Simulation summary

compound  symmetry  system  functional  remark  result  expt.
Ag2PdSn  P4/mmm  -  PET-OMAD-S (machine-learned potential)  -  average linear thermal expansion coefficient at room temperature 19.77 ×10⁻⁶ K⁻¹; mode-averaged Grüneisen parameter at room temperature 2.868; C_p(300 K) 102.52 J/(mol K); entropy at 298.15 K 180.52 J/(mol K)  -
cubic AlN  F-43m, no. 216  -  r2SCAN  -  average linear thermal expansion coefficient at room temperature 2.943 ×10⁻⁶ K⁻¹; mode-averaged Grüneisen parameter at room temperature 0.794; C_p(300 K) 29.72 J/(mol K); entropy at 298.15 K 19.350 J/(mol K)  AlN (P63mc): standard entropy = 5 cal/(mol K) (298 K); AlN (wurtzite, P63mc): linear thermal expansion coefficient = 4.3 10⁻⁶/K (ceramic, 298 to 673 K), heat capacity = 30.6 J/(mol K) (300 K)
PbTiO3  R-3  -  r2SCAN+rVV10  -  vibrational entropy at 50 K 14.5 J/(mol K); vibrational entropy at 100 K 37.5 J/(mol K); vibrational entropy at 200 K 80.5 J/(mol K); vibrational entropy at 298 K 116.5 J/(mol K); vibrational entropy at 600 K 193.0 J/(mol K); vibrational entropy at 1000 K 254.0 J/(mol K)  PbTiO3 (distorted CaTiO3 type, P4mm): standard entropy = 26.75 cal/(mol K) (298 K)
amorphous C54Si46 at 2.572 g/cm³  -  -  r2SCAN+rVV10  a learned potential made the glass; the glass is under strong stress  vibrational contribution to the entropy at room temperature 1.30 k_B per atom; ZPVE 99.1 meV/atom  -
ScZrV2O6  P1  -  r2SCAN+U  -  C_V at 50 K 15 J/(mol K); C_V at 100 K 61 J/(mol K); C_V at 200 K 147 J/(mol K); C_V at 298 K 191 J/(mol K); C_V at 600 K 232 J/(mol K); C_V at 1000 K 243 J/(mol K)  -
Sr2YAgCu2O7  Ima2, no. 46  -  r2SCAN  -  energy above hull (E_hull) 77 meV/atom; energy of cohesion 4.89 eV per atom; total DOS at the Fermi energy 0.15 per eV per atom; bare linear specific-heat coefficient γ_b 4.7 mJ/(mol K²); density 6.02 g/cm³  -
Y12Zn6Sn  Im-3, no. 204  -  r2SCAN  -  energy above hull (E_hull) 77 meV/atom; energy of cohesion 3.54 eV per atom; total DOS at the Fermi energy 0.58 per eV per atom; bare linear specific-heat coefficient γ_b 26.0 mJ/(mol K²); density 5.19 g/cm³; DFT+SOC formation energy -0.299 eV per atom  -
moganite (SiO2)  -  element: O  r2SCAN, harmonic  -  upper edge divided by lower edge of the lowest-frequency gap in the r2SCAN phonon spectrum (set to 1 without a gap) 1.27; zero-point energy (r2SCAN) 105.5 meV/atom; vib. entropy (298 K, r2SCAN) 41.4 J/(mol K); centroid of the O-projected phonon DOS calculated with r2SCAN 546 cm^-1; oxygen mean force constant ⟨F⟩ calculated with r2SCAN 418 N/m; r2SCAN rms vibrational amplitude of O per Cartesian direction at 0 K 0.0602 Å  SiO2 (phase not stated): standard entropy = 41.84 J/(mol K) (298 K)